First-principles data

Q: What does r2SCAN+rVV10 with HSE06 band edges give for SnS2(0001) contacted by Ta3B2(110) (remark: this method failed a lab check: a barrier's change between two metals on one substrate)?
A: The Schottky barrier height for electrons is 0.74 eV and the Schottky barrier height for holes is 1.54 eV.

Task: estimate the r2SCAN meta-GGA result for TiCo3Ga2 (space group P4/mmm).
Answer: resistivity × MFP, worst axis 134 ×10⁻¹⁶ Ω m²

Q: What does r2SCAN+rVV10 give for Tl2ZnCl4 (space group P21/m)?
A: The electron DOS mass mde is 0.91 m₀, the effective density of states at the conduction band edge at 300 K is 2.2e+19 cm⁻³, the energy difference between the first and second conduction bands is 0.16 eV, the effective mass of holes is 1.9 m₀, the hole density-of-states effective mass is 3.1 m₀ and the effective density of states for holes at T = 300 K is 1.3e+20 cm⁻³.

Task: estimate the r2SCAN+rVV10 result for LiPd2S3 (space group R-3m).
Answer: computed bandgap 0.6 eV

Task: estimate the r2SCAN meta-GGA result for FeTeS (space group Pmn2_1).
Answer: average vibrational frequency of the iron atoms 252 1/cm, average vibrational frequency of the tellurium atoms 158 1/cm and average vibrational frequency of the sulfur atoms 290 1/cm

Q: What does r2SCAN meta-GGA give for SrGaP (space group Pnma)?
A: The rigidity modulus is 21 GPa and the E is 53 GPa.

Task: estimate the r2SCAN+rVV10 result for Cs4PtH6 (space group Im-3m).
Answer: reflectance at a wavelength of 450 nm 4 %, reflectance at a wavelength of 550 nm 1 %, reflectance at a wavelength of 633 nm 18 % and reflectance at a wavelength of 650 nm 20 %

Q: What does r2SCAN+rVV10 with HSE06 band edges give for an Al substitutional on Ge in orthorhombic GeS?
A: The ZPL position for hole capture by a center of charge -1 is 0.96 eV, the lattice relaxation energy for hole capture by the -1 charge state is 0.42 eV, the average vibrational quantum for hole capture by a center of charge -1 is 21 meV, the lower bound on the Huang–Rhys factor S for hole capture in charge state -1 is 19.6, the classical energy barrier for hole capture by multiphonon emission at charge -1 is 0.18 eV and the peak photon energy emitted if hole capture by the -1 charge state is radiative is 0.54 eV.

Q: What does r2SCAN meta-GGA give for La2RhTl8 (space group P4/mmm)?
A: The 6s orbital population per Tl atom (occupied states) is 1.4, the Tl 6s-band center vs. EF (occupied states) is -6.34 eV, the 6p orbital population per Tl atom (occupied states) is 1.7 and the Tl 6p-band center vs. EF (occupied states) is -2.66 eV.

Q: What does r2SCAN meta-GGA give for the (211) facet of Zn4CoS5 (space group I-4) (remark: may be polar)?
A: The E_surf is 0.8 J m⁻².

Q: What does r2SCAN meta-GGA give for BaPdPt2In4 (space group R-3m)?
A: The 5p orbital population per Ba atom (occupied states) is 5.9, the Ba 5p-band center vs. EF (occupied states) is -14.02 eV, the 4d orbital population per Pd atom (occupied states) is 9.4, the Pd 4d-band center vs. EF (occupied states) is -3.27 eV, the 5d orbital population per Pt atom (occupied states) is 9.1 and the Pt 5d-band center vs. EF (occupied states) is -3.22 eV.

Q: What does DFT (PBEsol) give for MgTiRuIr (space group F-43m) (+2% biaxial strain in the (111) plane)?
A: The volume is 15 Å3/atom.

Task: estimate the r2SCAN meta-GGA result for the (12-32) facet of Ca6Zr7Ti(BO3)14 (space group R-3) (on: cation).
Answer: Ead of CO on a metal(loid) cation -1.16 eV and adsorption energy difference (CO minus H2O) at a metal or metalloid cation site -0.14 eV

Q: What does PET-MAD-S 1.6+D3(BJ) (machine-learned potential) give for FrCsPb2F6 (space group Fm-3m) (remark: doubtful: the cell and its end members may not have kept one structure)?
A: The mixing enthalpy with respect to Pm-3m FrPbF3 and Pm-3m CsPbF3 is -4.453 meV/atom.

Q: What does r2SCAN meta-GGA give for FeNiRh (space group Imm2)?
A: The average interband ε₂ between 800 and 2500 nm is 38.

Q: What does PBEsol+D3(BJ) give for PF3 (space group Ama2) (at 1 GPa)?
A: The min. optical phonon freq. at Γ (imag. as negative) is 87.81 1/cm.